amorphous Al–Y–Si–Hf–O (16.9 at.% Al, 9 at.% Y, 7.2 at.% Si, 4.5 at.% Hf and 62.3 at.% O) by r2SCAN+rVV10 (remark: a learned potential made the glass) => harmonic heat capacity (100 K) 0.187 J/(g K), harmonic heat capacity (150 K) 0.298 J/(g K), harmonic heat capacity (200 K) 0.390 J/(g K), harmonic heat capacity (250 K) 0.464 J/(g K), harmonic heat capacity (300 K) 0.521 J/(g K), harmonic heat capacity (400 K) 0.600 J/(g K)
amorphous Si–Ba–Mg–O–N (30.9 at.% Si, 8.2 at.% Ba, 3.9 at.% Mg, 23.4 at.% O and 33.7 at.% N) by r2SCAN+rVV10 (remark: a learned potential made the glass) => harmonic heat capacity (500 K) 0.689 J/(g K), harmonic heat capacity (600 K) 0.731 J/(g K)
amorphous SbSe (atomic ratio Sb:Se = 38:62) by r2SCAN+rVV10 (remark: a learned potential made the glass) => harmonic heat capacity (100 K) 0.202 J/(g K), harmonic heat capacity (150 K) 0.231 J/(g K), harmonic heat capacity (200 K) 0.243 J/(g K), harmonic heat capacity (250 K) 0.250 J/(g K), harmonic heat capacity (300 K) 0.253 J/(g K), harmonic heat capacity (400 K) 0.257 J/(g K)
amorphous GeAs2Te2 by r2SCAN+rVV10 (remark: a learned potential made the glass) => harmonic heat capacity (100 K) 0.192 J/(g K), harmonic heat capacity (150 K) 0.224 J/(g K), harmonic heat capacity (200 K) 0.238 J/(g K), harmonic heat capacity (250 K) 0.246 J/(g K), harmonic heat capacity (300 K) 0.250 J/(g K), harmonic heat capacity (400 K) 0.255 J/(g K)
amorphous Sn–Zn–O (25.4 at.% Sn, 11.9 at.% Zn and 62.7 at.% O) by r2SCAN+rVV10 (remark: a learned potential made the glass) => harmonic heat capacity (100 K) 0.172 J/(g K), harmonic heat capacity (150 K) 0.254 J/(g K), harmonic heat capacity (200 K) 0.317 J/(g K), harmonic heat capacity (250 K) 0.364 J/(g K), harmonic heat capacity (300 K) 0.398 J/(g K), harmonic heat capacity (400 K) 0.442 J/(g K)
amorphous FeZrSiB (atomic ratio Fe:Zr:Si:B = 76:2:13:9) by DFT (r2SCAN) (remark: a learned potential made the glass) => harmonic heat capacity (500 K) 0.484 J/(g K), harmonic heat capacity (600 K) 0.491 J/(g K)
amorphous GeSbTe (atomic ratio Ge:Sb:Te = 17:8:75) by r2SCAN+rVV10 (remark: a learned potential made the glass) => harmonic heat capacity (100 K) 0.175 J/(g K), harmonic heat capacity (150 K) 0.193 J/(g K), harmonic heat capacity (200 K) 0.200 J/(g K), harmonic heat capacity (250 K) 0.204 J/(g K), harmonic heat capacity (300 K) 0.207 J/(g K), harmonic heat capacity (400 K) 0.209 J/(g K)
amorphous W5SiB4 by DFT (r2SCAN) (remark: a learned potential made the glass) => harmonic heat capacity (100 K) 0.102 J/(g K), harmonic heat capacity (150 K) 0.138 J/(g K), harmonic heat capacity (200 K) 0.164 J/(g K), harmonic heat capacity (250 K) 0.184 J/(g K), harmonic heat capacity (300 K) 0.198 J/(g K), harmonic heat capacity (400 K) 0.217 J/(g K)